Task: estimate the r2SCAN result for AgAuHF6 in P1.
Answer: volume of the unit cell (Z = 1) 125.4 Å³

Task: estimate the r2SCAN result for RbNaTiO3 in C2/c.
Answer: cell volume V 356.9 Å³, number of formula units Z 4 and volume per atom 14.87 Å³

Q: What does r2SCAN+rVV10 give for TlCa2AsTe4 in Cmmm?
A: The cell volume is 498.1 Å³ and the number of formula units Z is 2.

Task: estimate the r2SCAN+U result for tetragonal CeTm2O4 in I4/mmm.
Answer: volume of the unit cell 195.0 Å³, number of formula units Z 2 and volume per atom 13.93 Å³

Task: estimate the PET-OMAD-S (machine-learned potential) result for ZnTiAg2 in Fm-3m.
Answer: cell volume V (Z = 4) 251.0 Å³

Q: What does r2SCAN+rVV10 give for CePuAs2 in P4/mmm?
A: The cell volume V (4 atoms) is 107.5 Å³ and the volume per atom is 26.88 Å³.

Q: What does LDA give for trigonal selenium (Se) in P3121?
A: The unit-cell volume (3 atoms) is 70.65 Å³ and the volume per atom is 23.55 Å³.

Q: What does PBE+D2 give for rhombohedral NbMo in R-3m?
A: The volume of the unit cell (hexagonal axes) is 103.4 Å³ and the number of formula units Z is 3.

Task: estimate the PBEsol result for TaNbCuAl3 in R3m.
Answer: unit-cell volume (hexagonal axes) 266.4 Å³ and number of atoms in the cell 18

Q: What does PBE give for cubic CrRh6ZnC in F-43m?
A: The volume of the conventional unit cell (36 atoms) is 478.4 Å³ and the volume per atom is 13.29 Å³.

Task: estimate the r2SCAN+SOC result for Ge3P4 in Fd-3m.
Answer: conventional cell volume 1079 Å³ and number of atoms in the cell 56

Q: What does r2SCAN give for trigonal Co2Al in P-3m1?
A: The volume of the conventional unit cell (6 atoms) is 68.76 Å³.

Q: What does MACE-MPA-0 (machine-learned potential) give for trigonal CdMnS2 in P3m1?
A: The volume of the conventional unit cell is 195.6 Å³ and the number of formula units Z is 2.

Task: estimate the r2SCANh result for orthorhombic cadmium antimonide (CdSb) in Pbca.
Answer: conventional cell volume 467.7 Å³ and number of atoms in the cell 16

Task: estimate the r2SCAN result for PdAsS in P213.
Answer: conventional cell volume 215.2 Å³ and number of atoms in the cell 12

Q: What does r2SCAN give for tetragonal Ca2LaAgF8 in P4/mmm?
A: The conventional cell volume is 175.3 Å³, the number of formula units Z is 1 and the volume per atom is 14.61 Å³.

Task: estimate the MACE-MPA-0+D3(BJ) (machine-learned potential) result for monoclinic C6NH6Br3 in P21/m.
Answer: unit cell volume (32 atoms) 466.0 Å³

Task: estimate the HISS+SOC result for Mo3Cr5 in P4/mmm.
Answer: volume of the unit cell (8 atoms) 102.5 Å³

Q: What does r2SCAN+rVV10 give for KHg5Br11 in C2/m?
A: The unit cell volume (Z = 2) is 1062 Å³.

Q: What does PBEsol give for monoclinic Ag8InGa2 in Cm?
A: The volume of the conventional unit cell (Z = 2) is 371.6 Å³.

Q: What does r2SCAN+U give for triclinic ZnCrSiO5 in P-1?
A: The unit-cell volume (16 atoms) is 170.4 Å³.

Task: estimate the revPBE result for cubic MnPdAgIn in F-43m.
Answer: unit cell volume 285.2 Å³ and number of atoms in the cell 16

Q: What does r2SCAN give for Y5In3 in I4/mcm?
A: The unit cell volume is 914.6 Å³ and the number of atoms in the cell is 32.

Q: What does PBEsol give for rock-salt GeSe in Fm-3m?
A: The unit cell volume (8 atoms) is 172.1 Å³.

Q: What does SevenNet-0 (machine-learned potential) give for ScGd in Pm-3m (remark: not the ground state)?
A: The cell volume V is 56.94 Å³ and the number of atoms in the cell is 2.

Task: estimate the PBEsol result for monoclinic TaNb3VN5 in Cm.
Answer: cell volume V 204.7 Å³ and number of atoms in the cell 20

Q: What does SevenNet-l3i5 (machine-learned potential) give for cubic ZrPtZnIn in F-43m?
A: The cell volume (Z = 4) is 290.5 Å³.

Q: What does MACE-MPA-0 (machine-learned potential) give for monoclinic AgAlGeSe2S2 in C2?
A: The unit cell volume is 342.1 Å³, the number of atoms in the cell is 14 and the volume per atom is 24.44 Å³.

Q: What does PBEsol give for Cu3P in Pm-3m?
A: The unit cell volume (4 atoms) is 80.47 Å³.

Task: estimate the PBEsol result for monoclinic Ba2UAg2S5 in C2/m.
Answer: unit cell volume 485.1 Å³, number of formula units Z 2 and volume per atom 24.25 Å³

Task: estimate the r2SCAN+D3(BJ)-ATM result for InS in R-3m.
Answer: unit cell volume (hexagonal axes, Z = 6) 320.0 Å³

Q: What does BEEF-vdW give for orthorhombic NbVMo2 in Imm2?
A: The volume of the conventional unit cell is 126.4 Å³, the number of formula units Z is 2 and the volume per atom is 15.80 Å³.